Computed values

With r2SCAN meta-GGA, we obtain for AgAu<sub>2</sub>Zn<sub>6</sub> (C2/m) an ε″ (interband, 3 eV) of 10 and an ε″ (interband, 5 eV) of 3.2.
Calculations on LaAgIn<sub>2</sub> (Cmcm) with r2SCAN meta-GGA yield an ε″ (interband, 3 eV) of 14 and an ε″ (interband, 5 eV) of 5.3.
Calculations on La<sub>6</sub>Mg<sub>23</sub>As (Fm-3m) with r2SCAN meta-GGA yield an ε″ (interband, 3 eV) of 10 and an ε″ (interband, 5 eV) of 3.3.
Calculations on Y<sub>5</sub>PdIn<sub>2</sub> (Pbam) with r2SCAN meta-GGA yield an ε″ (interband, 0.5 eV) of 62, an ε″ (interband, 0.75 eV) of 47, an ε″ (interband, 1 eV) of 37, an ε″ (interband, 1.25 eV) of 26, an ε″ (interband, 1.5 eV) of 21 and an ε″ (interband, 2 eV) of 13.